With DFT (r2SCAN), we obtain for La2CuHfS5 in Cmc21 a shortest Cu–S distance of 2.26 Å, a shortest Hf–S distance of 2.45 Å and a shortest La–S distance of 2.87 Å.
Calculations on K2NiCl2F2 in C2/m with r2SCAN+U yield a shortest Ni–F distance of 1.92 Å, a shortest K–F distance of 2.52 Å and a shortest Ni–Cl distance of 2.53 Å.
Calculations on K4SrNp3O12 in Im-3m with DFT (r2SCAN) yield a shortest Np–O distance of 1.91 Å, a shortest Sr–O distance of 2.41 Å and a shortest K–O distance of 3.05 Å.
Calculations on Hf5Zr3N2 in Ibam with DFT (r2SCAN) yield a shortest Hf–N distance of 2.22 Å, a shortest Zr–N distance of 2.29 Å and a shortest Hf–Zr distance of 3.16 Å.